DFT results

r2SCAN meta-GGA gives CuIn3Si2 (Cmcm) a density of 5.94 g/cm3, an E_hull (compound itself excluded from the hull) of 73 meV/atom, a cohesive energy of 3.37 eV atom⁻¹ and a DOS at E_F of 0.29 per eV per atom.